{"compound": "(11-20)-oriented Al3GaAsSb3 surface", "space_group": "#156", "system": "d_slab = 6.4 Å", "method": "r2SCAN-L", "surface electron affinity χ [eV]": 4.42}
{"compound": "Ru2Si3", "space_group": "Pbcn", "system": "(010) surface, ending in Ru over 2 Si and Ru, from the bulk band edges", "method": "r²SCAN", "surface electron affinity χ [eV]": 4.16}
{"compound": "(1 0 1)-oriented GaInSb2 surface", "space_group": "#122", "system": "a half layer of Sb termination above Ga, from the bulk band edges", "method": "r2SCAN+rVV10", "surface electron affinity χ [eV]": 4.33}
{"compound": "(1 0 0)-oriented MoCu2O5 surface", "space_group": "#12", "system": "2 O termination above Cu, from the bulk band edges", "method": "r²SCAN", "surface electron affinity χ [eV]": 5.19}
{"compound": "(1 0 1)-oriented FeSeS surface", "space_group": "#31", "system": "S termination above Fe, from the bulk band edges", "method": "HSE", "surface electron affinity χ [eV]": 3.82}
{"compound": "(1 0 1)-oriented Cd2HgMgSe4 surface", "space_group": "#121", "system": "a half layer of Hg termination above Se, from the bulk band edges", "method": "HSE", "surface electron affinity χ [eV]": 5.05}
{"compound": "(1 0 -1)-oriented Y3VO8H3 surface", "space_group": "#11", "system": "Y termination above O3H2, from the bulk band edges", "method": "r2SCAN+U", "surface electron affinity χ [eV]": 1.74}
{"compound": "Ba2SnTe2S2", "space_group": "P21/m", "system": "(10-1) surface, ending in Ba over Te, from the bulk band edges", "method": "HSE", "surface electron affinity χ [eV]": 3.07}
{"compound": "(01-12)-oriented Ta2MgSr3O9 surface", "space_group": "#164", "system": "a half layer of O termination above SrTaO, from the bulk band edges", "method": "r²SCAN", "surface electron affinity χ [eV]": 2.04}
{"compound": "orthorhombic SiAs2", "system": "freestanding sheet, 3 monolayers", "method": "r2SCAN+D3(BJ)", "surface electron affinity χ [eV]": 3.92}
{"compound": "(1 0 0)-oriented TiUBaO6 surface", "space_group": "#14", "system": "Ba termination above O, from the bulk band edges", "method": "HSE", "surface electron affinity χ [eV]": 2.47}
{"compound": "(1 0 0)-oriented beta-PbO2 surface", "space_group": "#136", "system": "d_slab = 12.5 Å", "method": "HSE", "surface electron affinity χ [eV]": 7.62}
{"compound": "beta-Y2Si2O7", "space_group": "C2/m", "system": "(111) surface, ending in O over YO, from the bulk band edges", "method": "HSE", "surface electron affinity χ [eV]": 0.80}
{"compound": "(0 1 0)-oriented VBiCaO5 surface", "space_group": "#61", "system": "Bi termination above O, from the bulk band edges", "method": "r²SCAN", "surface electron affinity χ [eV]": 2.25}
{"compound": "(0 0 1)-oriented SrLiN surface", "space_group": "#131", "system": "a half layer of LiN termination above Sr, from the bulk band edges", "method": "HSE", "surface electron affinity χ [eV]": 0.84}
{"compound": "PtTe", "space_group": "P42/mmc", "system": "(101) surface, 13.6 Å film", "method": "HISS", "surface electron affinity χ [eV]": 4.64}
{"compound": "(1 0 0)-oriented Al4InP2As3 surface", "space_group": "#44", "system": "d_slab = 8.0 Å", "method": "GGA-PBEsol", "surface electron affinity χ [eV]": 4.31}
{"compound": "(0 1 1)-oriented Ga2SrS4 surface", "space_group": "#70", "system": "S termination above 3 S, from the bulk band edges", "method": "HSE", "surface electron affinity χ [eV]": 3.21}
{"compound": "(1 0 1)-oriented chalcopyrite ZnSiAs2 surface", "space_group": "#122", "system": "a half layer of As termination above Zn, from the bulk band edges", "method": "r²SCAN", "surface electron affinity χ [eV]": 3.41}
{"compound": "(11-20)-oriented TlO3Cl surface", "space_group": "#160", "system": "d_slab = 8.9 Å", "method": "HSEsol", "surface electron affinity χ [eV]": 2.28}
{"compound": "PbZrF6", "space_group": "Cmme", "system": "(111) surface, ending in half a plane of F over F, half a plane of F and Pb, from the bulk band edges", "method": "r²SCAN", "surface electron affinity χ [eV]": 3.22}
{"compound": "(10-12)-oriented AgBaP surface", "space_group": "#194", "system": "AgP termination above 2 Ba, from the bulk band edges", "method": "HSE", "surface electron affinity χ [eV]": 2.24}
{"compound": "MgZnSe2", "space_group": "Pmn21", "system": "(122) surface, ending in MgZnSe2 over MgZnSe2, from the bulk band edges", "method": "HSE", "surface electron affinity χ [eV]": 3.49}
{"compound": "Gd2S3-type Sc2O3", "space_group": "Pnma", "system": "(100) surface, 11.2 Å film", "method": "HSE", "surface electron affinity χ [eV]": 3.30}